Calculated properties

WC-type RuB | PBEsol | phonon-limited resistivity at 300 K along the best direction, with spin-orbit coupling: 4.75 μΩ cm | ratio of the highest to the lowest resistivity by direction, with spin-orbit coupling: 3.64 | phonon-limited resistivity at 77 K by Ziman's formula, with spin-orbit coupling: 0.41 μΩ cm | rise of the phonon-limited resistivity with temperature at 300 K, with spin-orbit coupling: 0.443 % per K | Drude lifetime of the electrons at 300 K, with spin-orbit coupling: 22.6 fs | plasma energy in PBEsol, with spin-orbit coupling: 5.88 eV